- MnPt3Ga2 (space group C2/m, no. 12): r2SCAN states at the Fermi level per eV per atom of its element (Mn 3d) 0.19, states at the Fermi level per eV per atom of its element (Pt 5d) 0.15, states at the Fermi level per eV per atom of its element (Ga 4s) 0.039, states at the Fermi level per eV per atom of its element (Ga 4p) 0.18
- Sc2Ga2Al (space group P4/mbm, no. 127): r2SCAN states at the Fermi level per eV per atom of its element (Sc 3d) 0.81, states at the Fermi level per eV per atom of its element (Ga 4s) 0.032, states at the Fermi level per eV per atom of its element (Ga 4p) 0.32, states at the Fermi level per eV per atom of its element (Al 3p) 0.18
- LaFe4Al8 (space group I4/mmm, no. 139): r2SCAN states at the Fermi level per eV per atom of its element (La 5d) 0.38, states at the Fermi level per eV per atom of its element (La 4f) 0.087, states at the Fermi level per eV per atom of its element (Fe 3d) 0.87, states at the Fermi level per eV per atom of its element (Al 3p) 0.22
- CaMg3Ag2 (space group P6_3/mmc, no. 194): r2SCAN states at the Fermi level per eV per atom of its element (Ca 3d) 0.56, states at the Fermi level per eV per atom of its element (Ag 4d) 0.024
- ScIr2O6 (space group P-31m): r2SCAN states at the Fermi level per eV per atom of its element (Sc 3d) 0.079, states at the Fermi level per eV per atom of its element (Ir 5d) 1.13, states at the Fermi level per eV per atom of its element (O 2p) 0.28
- CaEu3V4O12 (space group Pm): r²SCAN+U states at the Fermi level per eV per atom of its element (Ca 3d) 0.011, states at the Fermi level per eV per atom of its element (Eu 5d) 0.026, states at the Fermi level per eV per atom of its element (Eu 4f) 3.46, states at the Fermi level per eV per atom of its element (V 3d) 0.32, states at the Fermi level per eV per atom of its element (O 2p) 0.075
- Ca2MgRh4Sb3 (space group P-4m2, no. 115): r2SCAN states at the Fermi level per eV per atom of its element (Ca 3d) 0.39, states at the Fermi level per eV per atom of its element (Rh 4d) 0.60, states at the Fermi level per eV per atom of its element (Sb 5s) 0.029, states at the Fermi level per eV per atom of its element (Sb 5p) 0.57
- YNiAl3 (space group Pnma, no. 62): r2SCAN states at the Fermi level per eV per atom of its element (Y 4d) 0.69, states at the Fermi level per eV per atom of its element (Ni 3d) 0.32, states at the Fermi level per eV per atom of its element (Al 3p) 0.22
- MoP2 (space group C2/m): r2SCAN states at the Fermi level per eV per atom of its element (Mo 4d) 0.39, states at the Fermi level per eV per atom of its element (P 3p) 0.093
- CaAu2Ga4 (space group Pnma, no. 62): r2SCAN states at the Fermi level per eV per atom of its element (Ca 3d) 0.27, states at the Fermi level per eV per atom of its element (Au 5d) 0.081, states at the Fermi level per eV per atom of its element (Ga 4s) 0.077, states at the Fermi level per eV per atom of its element (Ga 4p) 0.30
- V2Mo2Al (space group C2/m, no. 12): r2SCAN states at the Fermi level per eV per atom of its element (V 3d) 1.28, states at the Fermi level per eV per atom of its element (Mo 4d) 0.69, states at the Fermi level per eV per atom of its element (Al 3p) 0.39
- FeRh6Ir5 (space group Immm, no. 71): r2SCAN states at the Fermi level per eV per atom of its element (Fe 3d) 0.61, states at the Fermi level per eV per atom of its element (Rh 4d) 0.92, states at the Fermi level per eV per atom of its element (Ir 5d) 1.04
- Sc2MgZn (space group P4/mmm): r2SCAN states at the Fermi level per eV per atom of its element (Sc 3d) 1.56, states at the Fermi level per eV per atom of its element (Zn 3d) 0.029
- La6SbAs3Te2 (space group C2/m, no. 12): r²SCAN+rVV10 states at the Fermi level per eV per atom of its element (Te 5s) 0.002, states at the Fermi level per eV per atom of its element (Te 5p) 0.065
- BaMg3Pb2 (space group C2/m, no. 12): r2SCAN states at the Fermi level per eV per atom of its element (Ba 5d) 0.28, states at the Fermi level per eV per atom of its element (Pb 6s) 0.031, states at the Fermi level per eV per atom of its element (Pb 6p) 0.32
- K2Sc2Bi2S (space group I4/mmm, no. 139): r²SCAN+rVV10 states at the Fermi level per eV per atom of its element (Sc 3d) 0.15, states at the Fermi level per eV per atom of its element (Bi 6s) 0.005, states at the Fermi level per eV per atom of its element (Bi 6p) 0.39, states at the Fermi level per eV per atom of its element (S 3p) 0.059